| compound | space group | method | result |
|---|---|---|---|
| InAlS2 | Cm | r2SCAN+rVV10 | unit cell volume (16 atoms) 382.0 Å³ |
| zinc germanium arsenide | R3m | PBE | unit-cell volume (hexagonal axes, Z = 3) 284.2 Å³; volume per atom 23.68 Å³ |
| AgScS2 | C2 | r2SCAN | unit-cell volume 158.4 Å³; number of atoms in the cell 8 |
| RbCN | Pmmn | r2SCAN | volume of the unit cell (Z = 2) 157.5 Å³ |
| Cd₄Pt₃La | P4/mmm | PBEsol | volume of the unit cell 170.4 Å³; number of atoms in the cell 8 |
| Nd2W2O7(TeO3)2 | P-1 | r2SCAN | cell volume 530.9 Å³; number of atoms in the cell 38 |
| Cu₄AuZr | F-43m | PET-OMat-S (machine-learned potential) | volume of the conventional unit cell 337.7 Å³; number of atoms in the cell 24; volume per atom 14.07 Å³ |
| IrMgGe | Pnma | r2SCAN | unit cell volume 196.0 Å³; number of formula units Z 4 |